DFT results

CsLiNpSe3 (space group Cmcm)
functional: r2SCAN+rVV10 shifted to the HSE06 gap
computed absorption threshold measured from the band-gap energy: 0.17 eV
photon energy at which the direct absorption coefficient reaches 10 μm⁻¹: 2.73 eV
absorption coefficient at 589 nm from direct transitions: 0.62 per μm
maximum theoretical PV efficiency for a 0.5-micrometer-thick absorber (direct absorption only): 18.9 %

Rb2CrTe3O12 (space group R-3m)
functional: r2SCAN shifted to the HSE06 gap
computed absorption threshold measured from the band-gap energy: 0.20 eV
photon energy at which the direct absorption coefficient reaches 10 μm⁻¹: 2.72 eV
absorption coefficient at 589 nm from direct transitions: 0.00 per μm
maximum theoretical PV efficiency for a 0.5-micrometer-thick absorber (direct absorption only): 8.1 %

LaBiO2Te (space group I4mm)
functional: r2SCAN shifted to the HSE06 gap
computed absorption threshold measured from the band-gap energy: 0.40 eV
photon energy at which the direct absorption coefficient reaches 10 μm⁻¹: 2.17 eV
absorption coefficient at 589 nm from direct transitions: 7.8 per μm
maximum theoretical PV efficiency for a 0.5-micrometer-thick absorber (direct absorption only): 19.5 %

Mg8ZnN6 (space group P63/mcm)
functional: r2SCAN shifted to the HSE06 gap
computed absorption threshold measured from the band-gap energy: 0.04 eV
photon energy at which the direct absorption coefficient reaches 10 μm⁻¹: 3.62 eV
absorption coefficient at 589 nm from direct transitions: 0.00 per μm
maximum theoretical PV efficiency for a 0.5-micrometer-thick absorber (direct absorption only): 16.9 %

CuGaZrSe3 (space group Cmcm)
functional: r2SCAN shifted to the HSE06 gap
computed absorption threshold measured from the band-gap energy: 0.11 eV
photon energy at which the direct absorption coefficient reaches 10 μm⁻¹: 2.03 eV
absorption coefficient at 589 nm from direct transitions: 11 per μm
maximum theoretical PV efficiency for a 0.5-micrometer-thick absorber (direct absorption only): 27.5 %

GdHS (space group P-6m2)
functional: r2SCAN shifted to the HSE06 gap
computed absorption threshold measured from the band-gap energy: 0.70 eV
photon energy at which the direct absorption coefficient reaches 10 μm⁻¹: 3.66 eV
absorption coefficient at 589 nm from direct transitions: 0.00 per μm
maximum theoretical PV efficiency for a 0.5-micrometer-thick absorber (direct absorption only): 2.1 %

Rb2PdI2Br2 (space group Pmm2)
functional: r2SCAN+rVV10 shifted to the HSE06 gap
computed absorption threshold measured from the band-gap energy: 0.90 eV
photon energy at which the direct absorption coefficient reaches 10 μm⁻¹: 3.05 eV
absorption coefficient at 589 nm from direct transitions: 0.00 per μm
maximum theoretical PV efficiency for a 0.5-micrometer-thick absorber (direct absorption only): 5.2 %

RbBiTe2 (space group R-3m)
functional: r2SCAN shifted to the HSE06 gap+SOC
computed absorption threshold measured from the band-gap energy: 0.17 eV
photon energy at which the direct absorption coefficient reaches 10 μm⁻¹: 1.30 eV
absorption coefficient at 589 nm from direct transitions: 27 per μm
maximum theoretical PV efficiency for a 0.5-micrometer-thick absorber (direct absorption only): 25.1 %